DFT results

| Compound | Symmetry | Method | Result |
|---|---|---|---|
| tetragonal Tl2TeBr2Cl4 | I4/m | r2SCAN+rVV10 shifted to the HSE06 gap | static refractive index n(0) 2.29; high-frequency relative permittivity 5.25; refractive index n (λ = 589 nm) 2.45; double refraction at long wavelengths 0.130; Δn at 589 nm 0.213; ν_d 9.5 |
| orthorhombic Ba2(CO3)F2 | Pbcn | r2SCAN shifted to the HSE06 gap | static refractive index n(0) 1.62; high-frequency relative permittivity 2.62; refractive index n (λ = 589 nm) 1.63; double refraction at long wavelengths 0.082; Δn at 589 nm 0.086; ν_d 70 |
| trigonal CsBiSnBr6 | P312 | r2SCAN shifted to the HSE06 gap+SOC | static refractive index n(0) 2.05; high-frequency relative permittivity 4.19; refractive index n (λ = 589 nm) 2.19; double refraction at long wavelengths 0.011; Δn at 589 nm 0.027; absorption threshold for vertical transitions at α = 1 μm⁻¹ 2.55 eV |
| trigonal CsLaMnCl6 | P312 | r2SCAN+U+rVV10 shifted to the HSE06 gap | static refractive index n(0) 1.64; high-frequency relative permittivity 2.68; refractive index n (λ = 589 nm) 1.66; double refraction at long wavelengths 0.018; Δn at 589 nm 0.021; ν_d 41 |
| orthorhombic LaSi3N5 | P2_12_12_1 | r2SCAN shifted to the HSE06 gap | static refractive index n(0) 2.14; high-frequency relative permittivity 4.59; refractive index n (λ = 589 nm) 2.19; double refraction at long wavelengths 0.009; Δn at 589 nm 0.007; ν_d 33 |
| triclinic VO(HPO4)·4H2O | P-1 | r2SCAN+U+rVV10 shifted to the HSE06 gap | static refractive index n(0) 1.62; high-frequency relative permittivity 2.62; refractive index n (λ = 589 nm) 1.63; double refraction at long wavelengths 0.146; Δn at 589 nm 0.156; ν_d 56 |
| triclinic CsZrPS5 | P-1 | r2SCAN+rVV10 shifted to the HSE06 gap | static refractive index n(0) 2.23; high-frequency relative permittivity 4.97; refractive index n (λ = 589 nm) 2.37; double refraction at long wavelengths 0.165; Δn at 589 nm 0.233; ν_d 10 |
| hexagonal LiBH4 | - | r2SCAN shifted to the HSE06 gap | static refractive index n(0) 1.53; high-frequency relative permittivity 2.35; refractive index n (λ = 589 nm) 1.55; double refraction at long wavelengths 0.026; Δn at 589 nm 0.027; ν_d 48 |